| crystal | space group | system | functional | remark | result | experimental value |
|---|---|---|---|---|---|---|
| BaCaO4 | #65 | 1/1 superlattice | DFT (PBEsol) | doubtful: two programs disagree under PBEsol | hole mass (harmonic mean over directions) 2.461 m_e | - |
| KY2CuS4 | #63 | - | DFT (r2SCAN) | - | electronic permittivity 5.77; ionic permittivity 7.84; refractive index 2.40; birefringence 0.228; reflectance below the gap 0.170; electronic polarisability 26.7 Å³ per formula unit | - |
| amorphous Si4O5N2 | - | Te on Si's site, mean over sites | hybrid DFT (HSE06) | this method failed its lab check in oxides; a learned potential made the glass; HSE06 spreads holes too much in silica; only 3 of 6 sites gave a value | effective correlation energy U (charge +1) 0.81 eV; effective correlation energy U (charge 0) 3.65 eV | - |
| MnRhZn4 | #71 | - | DFT (r2SCAN) | - | resistivity times mean free path along worst axis 37.3 ×10⁻¹⁶ Ω m² | - |
| MnCoSi2 | P4/mmm | neutral Co-on-Si antisite, 32-atom cell, from the pure elements | DFT (PBEsol) | - | formation energy 1.17 eV | - |
| Na5PuO6 | #12 | - | DFT (r2SCAN) | - | volume 12.7 Å³/atom | - |
| V2WMn3 | P4/mmm | - | DFT (r2SCAN) | - | states at Fermi level with spin-orbit coupling 0.64 per eV per atom; cohesive energy with spin-orbit coupling 4.48 eV/atom | - |
| BaNi3V2O8(OH)2 | #166 | - | r2SCAN+U | - | vibrational free energy (50 K) 96 meV/atom; vibrational free energy (100 K) 94 meV/atom; vibrational free energy (200 K) 84 meV/atom; vibrational free energy (298 K) 68 meV/atom; vibrational free energy (600 K) -15 meV/atom; vibrational free energy (1000 K) -177 meV/atom | - |
| Pt12GaSn3 | #123 | - | DFT (r2SCAN) | - | resistivity times mean free path along worst axis 79.9 ×10⁻¹⁶ Ω m² | - |
| Cs2PbCl6 | P-3m1 | - | HISS+SOC | without LO-TO splitting | highest zone-center phonon 292 cm-1 | - |
| MAX-phase niobium gallium carbide | - | - | DFT (LDA) | - | density of states within about 0.2 eV of the Fermi level 0.443 states/eV per atom | - |
| CuBe2Cl6 | C2/c | - | r2SCAN+rVV10 shifted to the HSE06 gap | - | refractive index at 589 nm (nearly perpendicular to the ab plane) 1.70; refractive index at 589 nm (along b) 1.87; refractive index at 589 nm (at 6° from a) 1.98 | - |
| Cu(AsF6)F | Imma | - | DFT (r2SCAN) | - | mean on site force constant (Cu) 223 N/m; mean on site force constant (As) 814 N/m; mean on site force constant (F) 181 N/m | - |
| Ba2AuAs | #225 | - | hybrid DFT (HSE06) | - | theoretical least direct gap 1.23 eV; theoretical band gap with spin-orbit coupling 0.86 eV; theoretical least direct gap with spin-orbit coupling 1.16 eV | - |
| SrMnIrO6 | #149 | absolute temperature 600 K | r2SCAN+U | - | frequency below which heat is carried in 100 nm grains (50%) 73 cm-1; frequency below which heat is carried in 100 nm grains (90%) 218 cm-1 | - |
| I4/mmm TaNi2(110) on Im-3m W(111) | - | - | r2SCAN+rVV10 | - | work of separation 5.59 J/m²; shortest distance across 2.30 Å; contact potential 0.637 eV | - |
| ZnFeAlO4 | #74 | - | r2SCAN+U shifted to the HSE06 gap | - | refractive index at long wavelengths 1.96; electronic permittivity 3.85; refractive index at 589 nm 2.02; birefringence at long wavelengths 0.056; birefringence at 589 nm 0.065; Abbe number 23 | - |
| V2O5 (vanadium(V) oxide) | #2 | - | DFT (LDA) | - | theoretical band gap 2.24 eV | V2O5 (Pmmn): band gap = 2.2 eV (indirect) |
| AuPSe4 | #2 | tellurium dopant on a selenium site (site 3 of 4), sublattice concentration 1/24 | r2SCAN+D4 | doubtful: it includes the strain energy of another functional's geometry | substitution energy 0.35 eV | - |
| CoAl6Si2 | P-62m | - | r2SCAN with the coupling to phonons | - | Sommerfeld coefficient γ in r2SCAN, with any correction for spin-orbit coupling 4.78 mJ/(mol K²) | - |
| La2CrSbO7 | #74 | - | r2SCAN+SOC | - | spin magnetisation 0.24 T | - |
| LaYPd4In2 | #187 | - | DFT (r2SCAN) | - | field gradient Vzz (In) 18.1 ×10²¹ V/m²; field gradient's asymmetry (In) 0.00; quadrupole coupling size (In) 337 MHz; highest NQR line (In) 56.2 MHz | - |
| La3SbS6 | #36 | antimony monovacancy, Δμ at the growth limit of lowest defect ΔHf | r2SCAN+rVV10 with HSE06 band edges | - | formation energy with Fermi level at valence band top (charge +1) 1.84 eV; formation energy with Fermi level at valence band top (charge -1) 2.51 eV | - |
| C6H5Cl2NaO4S | #14 | carbon monovacancy, Wyck. 4e, frac. coords [0.42, 0.07, 0.75] | DD-RSH-CAM | - | transition level above valence band (+1/0) 1.22 eV; transition level below conduction band (+1/0) 5.50 eV | - |